Simulation summary

Q: What does PET-MAD-S 1.6 (machine-learned potential) give for Zn2TaTi3C2 in P3m1, trigonal?
A: The mean atomic volume is 14 A^3/atom.

Task: estimate the r2SCAN result for PbInScBr6 in P312, trigonal.
Answer: mean atomic volume 36 A^3/atom

Task: estimate the r2SCAN result for Al2PtCo3 in Cm, monoclinic (remark: doubtful).
Answer: mean atomic volume 13 A^3/atom

Q: What does r²SCAN+rVV10 give for Na2Rb3As4 in C2/m, monoclinic?
A: The mean atomic volume is 31 A^3/atom.

Task: estimate the r2SCAN result for MnSn in P63/mmc.
Answer: mean atomic volume 21 A^3/atom

Q: What does PBEsol give for Rh3Cu2 in R-3m?
A: The mean atomic volume is 13 A^3/atom.

Q: What does r²SCAN+rVV10 give for AgLuFr2Br6 in Fm-3m, cubic?
A: The mean atomic volume is 34 A^3/atom.

Task: estimate the LDA result for AgMg2Sb in Fm-3m, cubic.
Answer: mean atomic volume 20 A^3/atom

Q: What does r2SCAN give for Hg2CuCs3F9 in C2/m, monoclinic?
A: The mean atomic volume is 18 A^3/atom.

Task: estimate the PET-OMAD-S (machine-learned potential) result for SiGe in P4322, tetragonal (uniaxially strained by +1.2% along [001]).
Answer: mean atomic volume 21 A^3/atom

Q: What does r2SCAN give for Ga6RhCa in P4/mmm, tetragonal?
A: The mean atomic volume is 18 A^3/atom.

Q: What does mBEEF give for Lu3Si in Pm-3m?
A: The mean atomic volume is 23 A^3/atom.